1. tetragonal Pd$_4$Se(001)/chalcopyrite MgGeAs$_2$(001) interface: r²SCAN+rVV10 (remark: this method failed a lab check: work of separation) work of separation 2.85 J/m²
2. orthorhombic Sr$_2$Ta$_2$O$_7$(010)/orthorhombic CaZrO$_3$(001) interface: r²SCAN+rVV10 work of separation 1.14 J/m², shortest distance across 2.35 Å, interface dipole -0.0380 eV
3. bcc W(100)/cubic Sc$_3$InN(100) interface: r²SCAN+rVV10 work of separation 5.51 J/m², shortest distance across 2.12 Å, contact potential 1.12 eV
4. F-43m ScPtSb(110) on F-43m InAs(110): r²SCAN+rVV10 work of separation 1.69 J/m², shortest distance across 2.59 Å, interface dipole 0.04 eV
5. tetragonal FeNi(101)/CsCl-type TmTl(111) interface: r²SCAN+rVV10 work of separation 2.81 J/m², shortest distance across 2.65 Å, contact potential 0.506 eV
6. tetragonal YSi$_2$(001)/tetragonal TmOI(001) interface: r²SCAN+rVV10 (remark: this method failed a lab check: work of separation) work of separation 0.34 J/m²
7. trigonal PtSe$_2$(0001)/tetragonal CuMnAs(100) interface: r²SCAN+rVV10 work of separation 0.69 J/m², shortest distance across 2.44 Å, contact potential 0.68 eV
8. orthorhombic BaMgF$_4$(010)/antiperovskite Sr$_3$BiN(110) interface: r²SCAN+rVV10 work of separation 0.70 J/m², shortest distance across 2.40 Å, interface dipole 0.46 eV
9. zircon-type ZrSiO$_4$(100)/CaFe2O4-type SrIn$_2$O$_4$(100) interface: r²SCAN+rVV10 work of separation 1.76 J/m², shortest distance across 2.11 Å, interface dipole 1.18 eV
10. cubic SrSe(100)/sodalite-type Ca$_4$Al$_6$O$_{13}$(100) interface: r²SCAN+rVV10 work of separation 0.945 J/m², shortest distance across 2.38 Å, interface dipole 0.910 eV
11. hexagonal Ru(0001)/tetragonal ZnSnAs$_2$(110) interface: r²SCAN+rVV10 (remark: this method failed a lab check: work of separation) work of separation 2.73 J/m²
12. bcc Nb(110)/orthorhombic FeSe$_2$(101) interface: r²SCAN+rVV10 (remark: this method failed a lab check: work of separation) work of separation 2.80 J/m²
13. P-3m1 CaMg2Bi2(0001) on F-43m GaAs(111)B: r²SCAN+rVV10 work of separation 1.25 J/m², shortest distance across 2.59 Å, interface dipole -1.63 eV
14. tetragonal HfO$_2$(001)/monoclinic SrSiO$_3$(11$\bar{1}$) interface: r²SCAN+rVV10 work of separation 0.942 J/m², shortest distance across 2.16 Å, interface dipole 1.08 eV
15. tetragonal AlGaAs$_2$(100) [zincblende (110)]/cubic GaAs(110) interface: r²SCAN+rVV10 work of separation 1.86 J/m², shortest distance across 2.45 Å, interface dipole -0.06 eV
16. orthorhombic Co$_2$Si(100)/triclinic CaGe$_2$O$_5$(10$\bar{1}$) interface: r²SCAN+rVV10 (remark: this method failed a lab check: work of separation) work of separation 2.29 J/m²
17. Pm-3m ScPt3(100) on Pm-3m ErMg(100): r²SCAN+rVV10 work of separation 4.49 J/m², shortest distance across 2.55 Å, contact potential 2.17 eV
18. L12 ThRh$_3$(100)/tetragonal GeO$_2$(100) interface: r²SCAN+rVV10 (remark: this method failed a lab check: work of separation) work of separation 1.86 J/m²
19. trigonal BaZnO$_2$(10$\bar{1}$0)/tetragonal NbO$_2$(100) interface: r²SCAN+rVV10 work of separation 2.01 J/m², shortest distance across 1.93 Å, interface dipole -1.18 eV
20. tetragonal TiSb$_2$(110)/hexagonal InN(11$\bar{2}$0) interface: r²SCAN+rVV10 (remark: this method failed a lab check: work of separation) work of separation 1.82 J/m²
21. cubic TbHg(100)/cubic Cu$_3$TaSe$_4$(100) interface: r²SCAN+rVV10 (remark: this method failed a lab check: work of separation) work of separation 1.91 J/m²
22. cubic CaSe(100)/tetragonal AlInAs$_2$(100) [zincblende (110)] interface, coincidence cell 2: r²SCAN+rVV10 work of separation 0.332 J/m², shortest distance across 2.58 Å, interface dipole -1.01 eV
23. orthorhombic CaBr$_2$(010)/trigonal BaMg$_2$As$_2$(10$\bar{1}$1) interface: r²SCAN+rVV10 work of separation 0.38 J/m², shortest distance across 2.59 Å, interface dipole 1.55 eV
24. trigonal ZrTe$_2$(0001)/orthorhombic PdGe(111) interface: r²SCAN+rVV10 work of separation 0.878 J/m², shortest distance across 2.63 Å, contact potential 0.455 eV